Experiment gives Ge (diamond, Fd-3m) a bulk modulus of 75.2 GPa (300 K).
Q: What does PET-OMAD-S (machine-learned potential) give for 4H-germanium (P63/mmc before relaxation)?
A: The bulk modulus B_0 is 62 GPa.

Task: estimate the BEEF-vdW result for TiRe2Si in Fm-3m.
Answer: net magnetic moment μ 0.00 Bohr magnetons per atom

Q: What does r2SCAN+rVV10 give for Sn3Se2Br2 in No. 12?
A: The crystallographic density D_x is 5.16 g/cc, the ΔE vs. competing phases is 60 meV per atom and the cohesive energy E_c is 3.25 eV atom⁻¹.

Task: estimate the DFT-r2SCAN result for AuBP2 in P42/ncm.
Answer: calculated E_g^dir 1.41 eV

Task: estimate the DFT-PBE result for Zn2Ag in No. 140.
Answer: cell volume per atom 17.2 Å³ per atom

Task: estimate the DFT-PBE result for CePdIn in P-62m.
Answer: shear modulus G 31.4 GPa and modulus of elasticity 83 GPa

Q: What does DFT-r2SCAN give for potassium orthovanadate in No. 121?
A: The m*_DOS,e is 2.59 m₀, the effective electron mass m_n* in the direction of lowest mass is 2.46 m₀, the maximum directional electron effective mass is 3.65 m₀, the interband spacing to the next-higher band at the electron band edge is 0.22 eV, the hole density-of-states effective mass is 11.30 m₀ and the minimum eigenvalue of the hole effective-mass tensor is 3.54 m₀.

Experimentally, unstrained ZnO (P63mc) has a static permittivity of 8.8 (longitudinal-mode transducer).
Task: estimate the DFT-PBE result for rock-salt zinc oxide in No. 225 (-3% biaxial strain in (110), no Poisson relaxation).
Answer: static k value 21.2

Q: What does r2SCAN+rVV10 give for ordered NbI3.25Br0.75 in No. 1?
A: The crystallographic density D_x is 5.34 g/cc, the ΔE vs. competing phases is 5 meV per atom and the cohesive energy E_c is 3.19 eV atom⁻¹.

Q: What does r2SCAN, for the best-conducting or the mean polarisation give for SnIn4 in No. 160 (wavelength: 633, thickness: 10)?
A: The lowest plasmon energy ħω_p (highest-conductivity or averaged polarization) is 11.70 eV.

Task: estimate the r2SCAN+rVV10 result for RbTlSb2Te4 in P2/m.
Answer: calculated band gap 0.81 eV

Task: estimate the r2SCAN+rVV10 result for AuCs2F in No. 63.
Answer: heat of formation -1.58 eV atom⁻¹

Q: What does r2SCAN+rVV10 give for a 2D slab of 2H-tin disulfide in No. 164 (2-layer stack)?
A: The cleaving energy is 0.27 J/m2.

Q: What does DFT-r2SCAN give for Au3K3P2 in No. 166 (temperature: 300, carriers: electrons, doping: 19)?
A: The longitudinal elastic modulus (AMSET input) is 38 GPa.

Q: What does DFT-PBEsol give for half-Heusler lithium magnesium nitride (remark: without LO-TO splitting)?
A: The maximum zone-center phonon frequency (no LO-TO splitting) is 492 cm-1.

Q: What does G0W0@HSE06 give for Na3Cu2FeO6 in C2/m?
A: The smallest same-spin direct gap from G0W0 on top of HSE06 is 3.03 eV, the E_g (G0W0/HSE06) is 2.55 eV and the energy separation between spin-up and spin-down valence band maxima from one-shot GW on HSE06 is 0.43 eV.

Q: What does DFT-PBEsol give for TaWAl4 in P4/mmm?
A: The frequency of the lowest Γ-point optical mode (negative values denote imaginary frequencies) is 105.1 cm-1.

Task: estimate the DFT-PBEsol result for a (111)-oriented L12 Pt3Ag surface (d_slab = 9.1 Å).
Answer: near-Fermi-level density of states (DOS, window half-width ≈ 0.2 eV) 0.865 states/eV per atom

Task: estimate the DFT-r2SCAN result for Zr2TiN3 in No. 139.
Answer: near-Fermi-level density of states (DOS, window half-width ≈ 0.2 eV) 0.364 states/eV per atom

Q: What does DFT-HSE06 give for CoKO2 in No. 122?
A: The HSE06 band gap is 2.77 eV.

Q: What does DFT-r2SCAN give for Pt5HfAs in No. 123?
A: The net magnetic moment μ is 0.00 Bohr magnetons per atom.

Task: estimate the r2SCAN+U result for VTiLa2O6 in No. 148.
Answer: crystallographic density D_x 6.36 g/cc and ΔE vs. competing phases 10 meV per atom

Q: What does MACE-MPA-0 (machine-learned potential) give for MoRuN2 in No. 123?
A: The cell volume per atom is 10.0 Å³ per atom.

Q: What does DFT-PBEsol give for CdTl2Cl4 in No. 139 (at the lattice parameters of Cs2CdCl4)?
A: The electron effective mass is 0.41 m₀.